DFT results

compound & symmetry & theory & formation energy per atom [eV per atom] \\
\hline
Ba2GeIn2 & #12 & r²SCAN & -0.60 \\